DFT results

Crystal, Space group, Case, Theory, Result
PmPd6Bi, No. 225, "wavelength: 633, thickness: 10", DFT (PBEsol), chroma C* 4; share of sunlight that a flat surface absorbs 46 %; share of daylight that a film 10 nm thick passes 24 %; width of the hyperbolic range of photon energy 0.00 eV
Ba3CdIn2, No. 164, "wavelength: 633, thickness: 10", DFT (PBE), chroma C* 14; share of sunlight that a flat surface absorbs 35 %; transmittance of daylight through a film 10 nm thick 39 %; width of the hyperbolic range of photon energy 0.00 eV; contrast of the reflectance between polarisations at 633 nm 0 points
BaGe5, No. 191, "wavelength: 800, thickness: 10", DFT (PBEsol), chroma C* 1; share of sunlight that a flat surface absorbs 28 %; share of daylight that a film 10 nm thick passes 21 %; width of the hyperbolic range of photon energy 0.70 eV
Mg2Ge, P63/mmc, "wavelength: 633, thickness: 10", DFT (PBEsol), chroma C* 4; share of sunlight that a flat surface absorbs 31 %; share of daylight that a film 10 nm thick passes 12 %; width of the hyperbolic range of photon energy 0.00 eV
KTa2Nb2O6, No. 123, -, DFT (r2SCAN), chroma C* 4; lightness L* 68; redness a* -3; yellowness b* 2; least plasma energy over polarisations 3.22 eV
RuPtBe2, No. 225, "wavelength: 633, thickness: 10", DFT (PBEsol), chroma C* 15; share of sunlight that a flat surface absorbs 30 %; transmittance of daylight through a film 10 nm thick 43 %; width of the hyperbolic range of photon energy 0.00 eV; contrast of the reflectance between polarisations at 633 nm 0 points; mean absorption of a small sphere in water from 400 to 700 nm 22.9 μm² per μm³
LiGaAl, No. 63, "wavelength: 286, thickness: 10", DFT (PBE), chroma C* 5; share of sunlight that a flat surface absorbs 26 %; share of daylight that a film 10 nm thick passes 7 %; width of the hyperbolic range of photon energy 0.00 eV
YMg2Ru2, No. 139, "wavelength: 633, thickness: 10", DFT (PBEsol), chroma C* 10; share of sunlight that a flat surface absorbs 39 %; transmittance of daylight through a film 10 nm thick 38 %; width of the hyperbolic range of photon energy 0.00 eV; contrast of the reflectance between polarisations at 633 nm 22 points; mean absorption of a small sphere in water from 400 to 700 nm 19.0 μm² per μm³
ZrIrPt, No. 62, "wavelength: 450, thickness: 10", DFT (PBEsol), chroma C* 2; share of sunlight that a flat surface absorbs 42 %; transmittance of daylight through a film 10 nm thick 16 %; width of the hyperbolic range of photon energy 0.00 eV; contrast of the reflectance between polarisations at 450 nm 3 points